Calculated properties

PET-OMat-S (machine-learned potential) predicts that Fe4RuCoAl6 (space group Cmmm, orthorhombic) has a unit cell volume (Z = 2) of 293.2 Å³.
MACE-MPA-0 (machine-learned potential) gives Sn2Si (space group P-3m1, trigonal) a volume of the conventional unit cell (Z = 2) of 180.4 Å³ and a volume per atom of 30.06 Å³.
MS2 predicts that CsLi2VO4 (space group I-42m, tetragonal) has a unit cell volume of 233.7 Å³ and a number of formula units Z of 2.
PBEsol predicts that Mo7Rh (space group P4/mmm, tetragonal) has a unit cell volume of 121.3 Å³ and a number of formula units Z of 1.
SevenNet-0 (machine-learned potential) predicts that diamond-cubic Ge (space group Fd-3m) has a unit cell volume of 190.2 Å³ and a number of atoms in the cell of 8.
optB86b-vdW predicts that CHF3 (space group R3m, rhombohedral) has a unit cell volume (hexagonal axes) of 195.3 Å³ and a number of atoms in the cell of 15.
PBEsol gives MgCdO2 (space group R-3m, rhombohedral) a conventional cell volume (hexagonal axes) of 133.8 Å³, a number of atoms in the cell of 12 and a volume per atom of 11.15 Å³.
LDA gives GeP2 (space group P-421m, tetragonal) a cell volume (Z = 2) of 113.8 Å³.
r²SCAN gives K7CuF9 (space group P4/mmm, tetragonal) a unit cell volume of 294.3 Å³, a number of formula units Z of 1 and a volume per atom of 17.31 Å³.
MACE-MPA-0 (machine-learned potential) gives K2NiF4-type Sr2TiO4 a cell volume V of 196.0 Å³ and a number of atoms in the cell of 14.
HSE06 predicts that Zn2GaO2N (space group P3m1, trigonal) has a cell volume (Z = 1) of 70.26 Å³ and a volume per atom of 11.71 Å³.
HSE06 predicts that KRbMg2Bi2 (space group P4mm, tetragonal) has a volume of the unit cell of 210.2 Å³ and a number of formula units Z of 1.
PBEsol gives Hf4GaAlC2 (space group P-6m2, hexagonal) a cell volume V of 128.7 Å³ and a number of formula units Z of 1.
HSE06 predicts that Cu2CdSiSeTe3 (space group Cm, monoclinic) has a cell volume of 429.0 Å³ and a number of atoms in the cell of 16.
r²SCAN gives HgZn3O4 (space group Pmn21, orthorhombic) a volume of the unit cell (16 atoms) of 208.8 Å³.
RPBE predicts that Ba3Bi2TeO9 (space group P-3c1, trigonal) has a volume of the unit cell (Z = 2) of 527.4 Å³.
r²SCAN predicts that ScInCO (space group R-3m) has a unit cell volume (hexagonal axes) of 334.2 Å³, a number of atoms in the cell of 24 and a volume per atom of 13.93 Å³.
SevenNet-l3i5 (machine-learned potential) gives Ta8W (space group I4/mmm, tetragonal) a unit cell volume (Z = 2) of 325.3 Å³.
TM predicts that AuCuHgSiS4 (space group I-4, tetragonal) has a volume of the conventional unit cell of 323.7 Å³ and a number of atoms in the cell of 16.
r²SCAN gives Rb2LiAsF6 (space group Fm-3m, cubic) a unit-cell volume of 583.3 Å³ and a number of formula units Z of 4.
MACE-MPA-0 (machine-learned potential) gives V4MnRu (space group P4/mmm, tetragonal) a cell volume V (Z = 1) of 78.23 Å³.
PBEsol gives PdNi3Sn4 (space group Pm, monoclinic) a cell volume of 136.1 Å³ and a number of formula units Z of 1.
PBE0 gives AuBe5-type ZrNi5 a unit-cell volume (Z = 4) of 298.8 Å³.
BEEF-vdW gives CoZn2Al6 (space group P-62m, hexagonal) a unit cell volume (9 atoms) of 137.8 Å³ and a volume per atom of 15.31 Å³.